Simulation summary

Sn4AuRb3 in Pmmn, (100) surface plane, 10.6 Å film by HSE06 → calculated lowest direct bandgap 0.403 eV
β-lanthanum disulfide, at 300 K by r2SCAN → phonon thermal conductivity along the a axis 3.0 W m⁻¹ K⁻¹, b-axis lattice thermal conductivity 2.6 W m⁻¹ K⁻¹, lattice part of the thermal conductivity along c 3.0 W m⁻¹ K⁻¹
Mn6O in P-31m by PBEsol → formation energy -0.3 eV atom⁻¹
GaRh2La5 in I4/mcm by r2SCAN → saturation magnetic polarisation Js 0.064 T, spin polarisation at the Fermi level -14 %
IrSnSe in P21/c by r2SCAN → εs 28
Ag6BaCl12 in R-3 by r2SCAN+rVV10 → shortest Ag–Cl distance 2.48 angstrom, shortest Ba–Cl distance 3.22 angstrom
Zn2MgS3 in Imm2 by r2SCAN → magnitude of CQ(Zn) 0.998 MHz, highest NQR transition frequency for Zn 0.272 MHz
G-phase Al16Co7Zr6 by r2SCAN → mean Zr on-site force constant 154 N/m, mean Co on-site force constant 144 N/m, mean Al on-site force constant 151 N/m